| compound | space group | method | result |
|---|---|---|---|
| Li7SbSi2O10 | C2/m, No. 12 | r2SCAN meta-GGA | unit-cell volume (Z = 2) 326.8 Å³ |
| Nb2Re2S7Te | Pm, No. 6 | HSE06+D3(BJ) | unit-cell volume 214.1 Å³; number of atoms in the cell 12 |
| GaAl2Sb3 | I-4m2 | r²SCAN+rVV10 | unit-cell volume (12 atoms) 347.4 Å³ |
| Ta3RuN4 | P-3m1, No. 164 | HSE06 hybrid DFT | unit-cell volume (8 atoms) 83.55 Å³; volume per atom 10.44 Å³ |
| Cd2SSe | I4_1/amd, No. 141 | r2SCAN meta-GGA | unit-cell volume 346.0 Å³; number of formula units Z 4; volume per atom 21.63 Å³ |
| double perovskite strontium aluminum tantalate | Fm-3m, No. 225 | vdW-DF-C09 | unit-cell volume (40 atoms) 473.8 Å³ |
| CaLaAlTiO6 | Pc, No. 7 | r2SCAN meta-GGA | unit-cell volume 221.6 Å³; number of atoms in the cell 20 |
| Cd3MgS2Se2 | R3m, No. 160 | DFT-LDA | unit-cell volume (hexagonal axes) 603.3 Å³; number of formula units Z 3; volume per atom 25.14 Å³ |
| CaIn4Sb2 | C2/m, No. 12 | vdW-DF3-opt2 | unit-cell volume (Z = 2) 380.1 Å³ |
| Co2PdFe | P2_1/m, No. 11 | MACE-MPA-0 (machine-learned potential) | unit-cell volume 100.3 Å³; number of atoms in the cell 8 |
| CaSnTe2 | P4/mmm, No. 123 | MS-PBEl | unit-cell volume (4 atoms) 131.4 Å³ |
| LaSn | Cmcm, No. 63 | DFT (PBEsol) | unit-cell volume 247.5 Å³; number of formula units Z 4; volume per atom 30.94 Å³ |